First-principles data

With PBEsol+D3(BJ), we obtain for CaMg7Se8 [F-43m] a mixing enthalpy with respect to F-43m MgSe and F-43m CaSe of 16.67 meV/atom.